Computed values

1. Sr2NiPoO6 in C2/m: r²SCAN+U shifted to the HSE06 gap refractive index at long wavelengths 2.26, electronic permittivity 5.13, refractive index at 589 nm 2.54, birefringence at long wavelengths 0.043, birefringence at 589 nm 0.080, onset of direct absorption at 1 per μm 2.19 eV
2. hafnium niobium nitride (HfNbN) in #129: r2SCAN meta-GGA shear modulus 119 GPa, Young's modulus 302 GPa, Poisson ratio 0.27, density 11.2 g/cm³, hydrostatic bulk modulus 219 GPa, universal anisotropy index 0.05
3. Ba6CuAu in P-31c: r2SCAN meta-GGA magnetisation 0.014 T, spin polarisation at Fermi level 16 %
4. barium palladium gallium germanide (BaPdGaGe2) in #119: r2SCAN meta-GGA mean Bader basin volume (Ba) 25.2 Å³, mean Bader basin volume (Pd) 21.6 Å³, mean Bader basin volume (Ga) 17.8 Å³, mean Bader basin volume (Ge) 21.9 Å³
5. HfIr3Zn2 in Cmmm: r2SCAN meta-GGA nearest neighbours (Ir–Zn) 2.62 Å, nearest neighbours (Hf–Ir) 2.67 Å
6. w-BAs: r2SCAN meta-GGA elastic constant C44 115.6 GPa, highest zone-centre vibration of the computed cell 721.0 cm⁻¹, Poisson's ratio (Hill average) 0.132, longitudinal speed of sound in a polycrystal 7.936 km/s, transverse speed of sound in a polycrystal 5.166 km/s, elastic Debye temperature 704.9 K [observed: BAs (cubic, F-43m): Poisson's ratio = 0.22; BAs (zincblende, F-43m): Debye temperature = 800 K]
7. barium rhodium sulfide (Ba6RhS) in #148: r2SCAN meta-GGA volume 50 Å³ per atom
8. platinum titanium oxide (Pt2TiO6) in #136: r²SCAN+U mean linear thermal expansion at 300 K in the full quasi-harmonic approximation by r2SCAN+U 3.3 10⁻⁶/K, share of the positive part of the expansion at 300 K that modes with a negative Grüneisen parameter cancel, by r2SCAN+U 10 %, ratio of the lattice thermal conductivity to the linear expansion at 300 K in r2SCAN+U 9.14 MW/m
9. lithium zinc chloride (LiZnCl3) in #36, ultrathin sheet, 3 layers: rVV10 surface electron affinity 3.8 eV
10. titanium tin boride (Ti3SnB) in #194: r2SCAN meta-GGA shear modulus 89.1 GPa, Young's modulus 217 GPa, Poisson ratio 0.22, density 5.83 g/cm³, hydrostatic bulk modulus 128 GPa, universal anisotropy index 0.02
11. CuSeO4 in #62: r2SCAN meta-GGA volume 12 Å³ per atom
12. Fe2Sn(PO4)3 in R-3c: r²SCAN+U bulk over shear modulus 2.43, longitudinal sound speed 7.45 km/s, transverse sound speed 3.84 km/s, mean sound speed 4.30 km/s, Debye temperature 549 K, minimum lattice thermal conductivity 1.5 W/(m K)
13. glassy 83.7TiO2–9.9Al2O3–3.5Bi2O3–2.9Nb2O5 (mol%): r2SCAN meta-GGA (remark: a learned potential made the glass) static dielectric constant 26.861
14. silver manganese selenide (AgMnSe2) in #6: r2SCAN meta-GGA net magnetic moment 0.0 μB per atom
15. intermetallic TbMgCo4 in #216: r2SCAN meta-GGA permittivity at 633 nm (ε1) -11, permittivity at 633 nm (ε2) 20
16. indium niobium fluoride (InNbF6) in #225: r2SCAN meta-GGA electrons per atom (filled shells, F 2p) 5.5, band centre from the valence band top (filled shells, F 2p) -4.15 eV